| Crystal | Symmetry | Case | Method | Remark | Result |
|---|---|---|---|---|---|
| Ca2Cl2NiO10Te4 | P-1, #2 | point defect Bi_Te (4-fold site), 1-in-8 replacement | DFT-PBEsol | - | net spin moment of the cell 3 μB; largest spin moment on one atom 1.395 μB |
| LiNp3Rb4S8 | R-3m, #166 | - | r2SCAN+rVV10 | - | magnetisation 0.27 T; spin polarisation at Fermi level 100 % |
| CeLi2Rb2Se4 | C2/m, #12 | - | r2SCAN+rVV10 | - | field gradient Vzz (Rb) -1.96 ×10²¹ V/m²; field gradient's asymmetry (Rb) 0.06; quadrupole coupling size (Rb) 6.32 MHz; highest NQR line (Rb) 3.16 MHz; field gradient Vzz (Li) -0.042 ×10²¹ V/m²; field gradient's asymmetry (Li) 0.52 |
| AgGeY2 | P21/m, #11 | - | DFT-r2SCAN | - | resistivity times mean free path along worst axis 39.2 ×10⁻¹⁶ Ω m²; spin polarisation of current 34 % |
| PdRu3 | P-3m1, #164 | - | DFT-r2SCAN | the magnetic order is undecided | magnetic moment 0.09 μB per atom |
| Cu3FeS8 | R-3, #148 | - | DFT-r2SCAN | - | electrons per atom (filled shells, Cu 3d) 9.6; band centre from the Fermi level (filled shells, Cu 3d) -2.74 eV; electrons per atom (filled shells, Fe 3d) 6.8; band centre from the Fermi level (filled shells, Fe 3d) -1.91 eV; electrons per atom (filled shells, S 3p) 4.4; band centre from the Fermi level (filled shells, S 3p) -4.70 eV |
| InRu5Si2Y2 | P4/mbm, #127 | - | DFT-r2SCAN | - | permittivity at 633 nm (ε1) 7.7; permittivity at 633 nm (ε2) 14 |
| NiCu | P4/nmm | - | DFT-PBEsol | - | electron phonon coupling lambda (carriers by spin, minority) 0.36; transport electron phonon coupling (carriers by spin, minority) 0.44 |
| GaPtS6Sb | P2/c, #13 | nonmagnetic calculation | r2SCAN+rVV10 | - | volume 20.7 Å³ per atom |
| As2NiPdZn2 | P-4m2, #115 | uniaxial strain ∥ [100]: +1.5%, transverse dimensions constant | PBEsol+DMFT | - | calculated band gap 0.00 eV |
| As4BaSr2 | Fdd2, #43 | - | r2SCAN + SOC | The undoped crystal's own electrons and holes change the coefficient by 10 μV/K or more up to 10¹⁸ per cm³ at 600 K and up to 10¹⁹ at 900 K, and the second set's often at heavier doping and lower temperature too. Those values, of which some even have their sign reversed, hang on the gap, and on giving electrons and holes the same relaxation time. r2SCAN usually makes a gap too narrow. HSE06 gives these bands a gap of 1.11 eV | undoped Seebeck coefficient (a, 600 K) -519 μV/K; undoped Seebeck coefficient (a, 900 K) -365 μV/K; undoped Seebeck coefficient (b, 600 K) -460 μV/K; undoped Seebeck coefficient (b, 900 K) -373 μV/K; undoped Seebeck coefficient (c, 600 K) -169 μV/K; undoped Seebeck coefficient (c, 900 K) -225 μV/K |
| tetragonal YSi2(103)/LaCuOSe(101), coincidence cell 2 | - | - | r2SCAN+rVV10 | - | shortest distance across 2.26 Å; interface dipole 0.329 eV |
| N2SrTa | R-3m, #166 | - | DFT-r2SCAN | - | formation energy -1.21 eV per atom |
| InSnTe2 | R-3m, #166 | - | r2SCAN+rVV10 | - | states at Fermi level with spin-orbit coupling 0.43 per eV per atom |
| Fe3Nb2Pt | P63/mmc, #194 | - | DFT-r2SCAN | - | resistivity times mean free path along worst axis 26.7 ×10⁻¹⁶ Ω m² |
| CaZn3O4 | Amm2 | - | DFT-r2SCAN | - | mean Bader charge (Ca) 1.55 e; mean Bader charge (Zn) 1.25 e; mean Bader charge (O) -1.32 e |